DFT results

r2SCAN+rVV10 run on amorphous 9.2Na2O-10.9K2O-12.3BaO-8.1Al2O3-2.4SiO2-57.2P2O5 (mol%) (remark: a learned potential made the glass) finished: phonon entropy Sph (T = 300 K) = 2.15 k_B per atom, zero-point energy per atom = 95.0 meV/atom
r2SCAN+rVV10 run on amorphous Al32Hf31Si26Sc11 oxide (remark: a learned potential made the glass) finished: phonon entropy Sph (T = 300 K) = 1.95 k_B per atom, zero-point energy per atom = 84.9 meV/atom
r2SCAN+rVV10 run on a-Ge16Si7As9Se68 (remark: a learned potential made the glass) finished: phonon entropy Sph (T = 300 K) = 4.71 k_B per atom, zero-point energy per atom = 30.6 meV/atom
r2SCAN+rVV10 run on amorphous 69.5Al2O3·22SrO·8.5ZrO2 (remark: a learned potential made the glass) finished: phonon entropy Sph (T = 300 K) = 1.84 k_B per atom, zero-point energy per atom = 85.2 meV/atom
r2SCAN+rVV10 run on amorphous 33.6Al2O3·22.7Na2O·43.8SiO2 (remark: a learned potential made the glass) finished: phonon entropy Sph (T = 300 K) = 2.01 k_B per atom, zero-point energy per atom = 87.7 meV/atom
r2SCAN+rVV10 run on amorphous 37In2O3·46.6ZnO·8.2SiO2·8.2SnO2 (remark: a learned potential made the glass) finished: phonon entropy Sph (T = 300 K) = 2.67 k_B per atom, zero-point energy per atom = 62.8 meV/atom
r2SCAN+rVV10 run on a-As27S73 (remark: a learned potential made the glass) finished: phonon entropy Sph (T = 300 K) = 4.04 k_B per atom, zero-point energy per atom = 39.3 meV/atom
r2SCAN+rVV10 run on amorphous Hf31La24Sr24Al21 oxide (remark: a learned potential made the glass) finished: phonon entropy Sph (T = 300 K) = 2.69 k_B per atom, zero-point energy per atom = 63.2 meV/atom
r2SCAN+rVV10 run on amorphous 89Ta2O5·11Sc2O3 (remark: a learned potential made the glass) finished: phonon entropy Sph (T = 300 K) = 2.41 k_B per atom, zero-point energy per atom = 72.0 meV/atom
r2SCAN run on Fe49Co31B20 metallic glass (remark: a learned potential made the glass) finished: phonon entropy Sph (T = 300 K) = 3.01 k_B per atom, zero-point energy per atom = 49.0 meV/atom
r2SCAN+rVV10 run on amorphous Zn52Ga24Al17Zr7 oxide (remark: a learned potential made the glass) finished: phonon entropy Sph (T = 300 K) = 2.47 k_B per atom, zero-point energy per atom = 68.0 meV/atom
r2SCAN run on Fe70Co6B24 metallic glass (remark: a learned potential made the glass) finished: phonon entropy Sph (T = 300 K) = 2.83 k_B per atom, zero-point energy per atom = 52.4 meV/atom
r2SCAN+rVV10 run on amorphous B68Ge16Si16 oxide (remark: a learned potential made the glass) finished: phonon entropy Sph (T = 300 K) = 1.76 k_B per atom, zero-point energy per atom = 117 meV/atom
r2SCAN+rVV10 run on a-Si23As26Te51 (remark: a learned potential made the glass) finished: phonon entropy Sph (T = 300 K) = 4.90 k_B per atom, zero-point energy per atom = 29.7 meV/atom
r2SCAN run on Fe72Nb11Si9B8 metallic glass (remark: a learned potential made the glass) finished: phonon entropy Sph (T = 300 K) = 3.28 k_B per atom, zero-point energy per atom = 43.0 meV/atom
r2SCAN+rVV10 run on amorphous Si93O7 at 2.376 g/cm³ (remark: a learned potential made the glass) finished: phonon entropy Sph (T = 300 K) = 2.44 k_B per atom, zero-point energy per atom = 62.5 meV/atom
r2SCAN+rVV10 run on a-Ga14Te22Se64 (remark: a learned potential made the glass) finished: phonon entropy Sph (T = 300 K) = 5.28 k_B per atom, zero-point energy per atom = 23.7 meV/atom
r2SCAN+rVV10 run on a-P10Te10Se80 (remark: a learned potential made the glass) finished: phonon entropy Sph (T = 300 K) = 5.22 k_B per atom, zero-point energy per atom = 26.4 meV/atom
r2SCAN+rVV10 run on amorphous Ti60Zr28Mg12 oxide (remark: a learned potential made the glass) finished: phonon entropy Sph (T = 300 K) = 2.07 k_B per atom, zero-point energy per atom = 73.2 meV/atom
r2SCAN+rVV10 run on amorphous 95.8SiO2·4.2Al2O3 (remark: a learned potential made the glass; the cells have voids) finished: phonon entropy Sph (T = 300 K) = 1.68 k_B per atom, zero-point energy per atom = 104 meV/atom
r2SCAN+rVV10 run on amorphous 39.9Al2O3·60.1SrO (remark: a learned potential made the glass) finished: phonon entropy Sph (T = 300 K) = 2.35 k_B per atom, zero-point energy per atom = 74.1 meV/atom
r2SCAN+rVV10 run on amorphous 68.3ZrO2·16.2Ta2O5·12SiO2·3.6Nb2O5 (remark: a learned potential made the glass) finished: phonon entropy Sph (T = 300 K) = 2.26 k_B per atom, zero-point energy per atom = 73.3 meV/atom
r2SCAN run on Fe79Nb2Cu1Si4B14 metallic glass (remark: a learned potential made the glass) finished: phonon entropy Sph (T = 300 K) = 3.14 k_B per atom, zero-point energy per atom = 46.2 meV/atom
r2SCAN+rVV10 run on amorphous 53.4ZrO2·33SiO2·13.6Y2O3 (remark: a learned potential made the glass) finished: phonon entropy Sph (T = 300 K) = 2.16 k_B per atom, zero-point energy per atom = 77.2 meV/atom